Calculated properties

RhPoBr in C2/m, sheet, 2 layers; HSE06+D3; E_vac − E_CBM: 3.83 eV
Zr2As2Te in P21/m; r²SCAN+rVV10; magnetic moment: 0.00 μB/atom